First-principles data

formula; space group; theory; remark; total magnetic moment [μB/formula unit]
TlInSiF6; Cmme; r2SCAN+rVV10; -; 0.00
tetragonal AlLiSe₂; I4̄2d; HSE06 hybrid DFT; -; 0.00
orthorhombic ScY₃Sb₂; Immm; r2SCAN+rVV10; -; 2.49
orthorhombic HgCl₂; Pnma; rev-vdW-DF2; -; 0.00
trigonal V₁₀Ge₆B; P3̄1m; r2SCAN meta-GGA; -; 0.39
tetragonal Ta₅As₄; I4/m; r2SCAN meta-GGA; -; 0.00
LaThMnCuP2O2; P4/nmm; r2SCAN meta-GGA; -; 0.00
BaZnSb8; P4/nmm; r2SCAN+rVV10; -; 0.00
triclinic Mo₄VBa₅O₂₀; P1̄; r2SCAN+U; the magnetic order is undecided; 0.00
hexagonal In₃CoLu₈; P6₃mc; r2SCAN meta-GGA; -; 0.00
tetragonal MnThAsN; P4/nmm; r2SCAN meta-GGA; -; 0.00
tetragonal InMn₂AgTe₄; I4̄2m; HSE06 hybrid DFT; -; 0.00
tetragonal Zn₂SrBa₃; P4mm; r2SCAN+rVV10; -; 0.00
orthorhombic Ta₃CP; Cmcm; r2SCAN meta-GGA; -; 0.00
tetragonal RuCuO₄; I4₁md; r2SCAN meta-GGA; -; 0.00
RbFeAs; P4/nmm; r2SCAN meta-GGA; -; 0.00